Simulation summary

BaZnAlSi2 (I-4m2), (100) surface, 8.9 Å film
functional: r2SCAN+SOC
density of states within about 0.2 eV of the Fermi level: 0.253 states/eV per atom

Tl2GeTe3O12 (R-3m, rhombohedral)
functional: r²SCAN
field gradient Vzz (Te): -15.9 ×10²¹ V/m²
field gradient's asymmetry (Te): 0.22